Computed values

K<sub>3</sub>Cr<sub>2</sub>P<sub>3</sub>S<sub>12</sub> (space group P2<sub>1</sub>/c) was studied in BLYP (remark: it relaxed far from the starting structure), where its spin moment per Cr atom equals 2.67 Bohr magnetons.